Computed values

- Mn9Co8NiAl18 (C2/m): DFT (r2SCAN) net magnetic moment 22.77 μB per formula unit
- FeGaAl (Cm): DFT (r2SCAN) net magnetic moment 0.00 μB per formula unit
- Ni2Ge3O8 (C2/m): r²SCAN+rVV10 (remark: other calculations of this phase find no net moment) net magnetic moment 4.00 μB per formula unit
- Sc5BiSb4 (I4/m): r²SCAN+rVV10 net magnetic moment 0.00 μB per formula unit
- FeCoPt2 (Fm-3m): revPBE (remark: not the ground state) net magnetic moment 5.84 μB per formula unit
- Cr2Rh9Cu (P4/mmm): DFT (r2SCAN) net magnetic moment 0.00 μB per formula unit
- Cd2ZnTeO6 (P-1): r²SCAN+rVV10 net magnetic moment 0.00 μB per formula unit
- cubic calcium ruthenium trioxide: HSE12s (remark: another spin order may be lower) net magnetic moment 2.0 μB per formula unit
- In2SiO3 (C2/m): DFT (r2SCAN) net magnetic moment 0.00 μB per formula unit
- Hf2Nb2O9 (Ima2): r²SCAN+rVV10 net magnetic moment 0.00 μB per formula unit
- In3SnO6 (P-1): r²SCAN+rVV10 net magnetic moment 0.00 μB per formula unit
- RhCu (P-6m2): DFT (r2SCAN) net magnetic moment 0.48 μB per formula unit